Simulation summary

CdS (R3m, #160); PBEsol; unit-cell volume (hexagonal axes, Z = 18) 889.3 Å³; volume per atom 24.70 Å³
Na4Be4AsP3 (I4mm, #107); r2SCAN; unit cell volume 386.2 Å³; number of formula units Z 2
Th2Cd (I4/mcm, #140); SevenNet-0 (machine-learned potential); unit cell volume (12 atoms) 362.3 Å³; volume per atom 30.19 Å³
MgSnN2 (Cm, #8); r2SCAN; cell volume V (16 atoms) 223.7 Å³